First-principles data

perovskite LaInO3 (001), top layer O, then 2 O and La; r2SCAN; energy of the lowest unoccupied surface state below the CBM 0.95 eV; isotropic surface stress f (tensile positive) 3.3 N/m
BaMn3(P2O7)2 (100) in P2_1/c, monoclinic, top layer a half-occupied layer of MnO2, then O; r²SCAN+U; energy of the lowest unoccupied surface state below the CBM 0.38 eV; isotropic surface stress f (tensile positive) -0.5 N/m